formula  symmetry  system  theory  remark  result  observed
tetragonal VNiIr2  P4/mmm  -  r2SCAN meta-GGA  -  shortest Ni–Ir bond length 2.61 Å; shortest V–Ir bond length 2.61 Å  -
orthorhombic C2H2AgN7O4  P212121  -  r2SCAN+rVV10  -  principal component of the electric field gradient at the silver site -10.9 ×10²¹ V/m²; electric field gradient asymmetry η at the silver nucleus 0.70  -
tetragonal Rb2ThI5Br  I4mm  -  r2SCAN+rVV10  -  shortest Th–Br bond length 2.80 Å; shortest Th–I bond length 3.04 Å; shortest Rb–I bond length 4.09 Å  -
tetragonal TiNb2Mn  I4/mmm  -  r2SCAN meta-GGA  -  real part of the dielectric constant at a wavelength of 633 nm -0.75; imaginary relative permittivity (2nk) at 633 nm 30  -
In(101) on Ti-ended Ti2AlN(0001) (211 MAX structure)  -  -  r2SCAN+rVV10  -  separation work 3.00 J m-2; work of adhesion (capped at twice the metal surface energy) 1.03 J m-2; wetting angle 0 degrees; interfacial spacing d 2.33 Å  -
C5H5NCl2  P21/m  -  r2SCAN+rVV10  -  shortest H–N bond length 1.06 Å; shortest C–H bond length 1.08 Å; dNN(C–C) 1.38 Å; shortest C–Cl bond length 1.72 Å; shortest H–Cl bond length 1.93 Å  -
hexagonal NpI3  P63/m  -  r2SCAN meta-GGA  not the ground state  formation enthalpy -1.57 eV/atom  NpI3 (Cmcm): formation enthalpy -120 kcal/mol, or -1.3 eV/atom (298 K)
trigonal HfNb3C2As2  P3m1  -  r2SCAN meta-GGA  -  density of states at the Fermi energy including spin-orbit interaction 0.24 per eV per atom  -
monoclinic Ag3InGa2S6  C2/m  -  rVV10  doubtful  hole effective mass mh* harmonically averaged over directions 0.615 m_0  -
tetragonal Co2IrGa3  P4/mmm  -  r2SCAN + spin-orbit coupling  -  m_orb(Co) for M ∥ c 0.026 Bohr magnetons  -
orthorhombic SnICl  Pnma  -  r2SCAN+rVV10  -  calculated lowest direct bandgap including spin-orbit interaction 2.59 eV  -
cubic ScB12  Fm-3m  -  r2SCAN meta-GGA  -  CIELAB lightness 65; a* (CIELAB colour) -2; color parameter b* -5; C* (CIELAB color) 5  -
amorphous Sb60Te40  -  -  r2SCAN+rVV10  a learned potential made the glass  volumetric mass density 6.00 g/cm3  -
ZrSiSe  P4/nmm  electrons  r2SCAN + spin-orbit coupling  The undoped crystal's own electrons and holes change the coefficient by 10 μV/K or more up to 10²⁰ per cm³ at 300 K, up to 10²¹ at 600 K and up to 10²¹ at 900 K, and the second set's often at heavier doping and lower temperature too. Those values, of which some even have their sign reversed, hang on the overlap, and on giving electrons and holes the same relaxation time. r2SCAN can close a real gap. HSE06 gives these bands no gap  S (300 K, doping 1e+20 cm⁻³) -17 μV K⁻¹; S (300 K, doping 1e+21 cm⁻³) -39 μV K⁻¹  -
cubic VCr  Pm-3m  in the VMo lattice  DFT-LDA  -  near-Fermi-level density of states (DOS, window half-width ≈ 0.2 eV) 1.173 states/eV per atom; avg. Fermi velocity vF 3.974 10⁵ m/s; maximum local spin moment 0.000 Bohr magnetons  -
K6AlO3  P-1  -  DFT (PBEsol)  -  average volume per atom 37.9 Å³/atom  -
orthorhombic FeMnPt3Ni4  Imm2  -  DFT (PBEsol)  -  K0 219 GPa  -
monoclinic Cs3SiTe3  C2/m  -  r2SCAN+rVV10  -  energy offset between the first and second valence bands 0.08 eV  -
orthorhombic KMgPO4·H2O  Pmn21  electrons  r2SCAN + spin-orbit coupling  -  maximum S²σ/τ at 300 K 2.9 ×10¹⁰ W/(m K² s); maximum S²σ/τ at 600 K 8.0 ×10¹⁰ W/(m K² s); maximum S²σ/τ at 900 K 14 ×10¹⁰ W/(m K² s)  -
tetragonal Ba4InBi4  P42/nmc  -  r2SCAN+rVV10  -  ρ × λ (worst axis) 55.5 ×10⁻¹⁶ Ω m²  -
triclinic NaAlGe5  P1  -  r2SCAN+rVV10  -  K0 60 GPa  -
rhombohedral Ti3NbC2N2  R-3m  at a pressure of 6 GPa  SOGGA  -  near-Fermi-level density of states (DOS, window half-width ≈ 0.2 eV) 0.348 states/eV per atom  -
hexagonal LuScO3  P63cm  -  GW (G0W0 from r2SCAN)  -  calculated band gap 5.63 eV  -
tetragonal Ba2ScAg3Sb4  P-4m2  -  r2SCAN+rVV10  -  per-atom electron population of the occupied Sb(5s) states 1.7; occupied Sb 5s band center relative to the Fermi level -9.87 eV; per-atom electron population of the occupied Sb(5p) states 4.2; occupied Sb 5p band center relative to the Fermi level -3.18 eV  -